First-principles data

In3TiSn2N2 [P3m1]
functional: r²SCAN
conventional cell volume (8 atoms): 157.3 Å³
volume per atom: 19.67 Å³

Ba2HfZrO6 [Fm-3m]
functional: r²SCAN
conventional cell volume (40 atoms): 588.8 Å³

TlPbTeI [R3m]
functional: PBEsol
conventional cell volume (hexagonal axes): 444.5 Å³
number of atoms in the cell: 12

Pt2Ni2GeSi [Cm]
functional: PBEsol
conventional cell volume: 337.7 Å³
number of formula units Z: 4

SrSn2As2 [C2/m]
functional: mBEEF
conventional cell volume: 278.7 Å³
number of atoms in the cell: 10

MnPd2 [Pnma]
functional: PBE
conventional cell volume (Z = 4): 179.9 Å³

Sr2ScAlO5 [Ima2]
functional: r²SCAN
conventional cell volume (36 atoms): 494.6 Å³

HgZnSSe [P3m1]
functional: PBEsol
conventional cell volume: 94.72 Å³
number of formula units Z: 1

OsGa3 [P4_2/mnm]
functional: PET-OMAD-S (machine-learned potential)
conventional cell volume (Z = 4): 282.5 Å³

tetragonal LaOBiS2
functional: LDA
conventional cell volume (Z = 2): 217.4 Å³

gadolinium fluorosulfide (GdSF) [P4/nmm]
functional: r²SCAN+rVV10
conventional cell volume: 99.72 Å³
number of formula units Z: 2

Ti3AlH3 [Pm-3n]
functional: r²SCAN
conventional cell volume: 148.5 Å³
number of formula units Z: 2
volume per atom: 10.61 Å³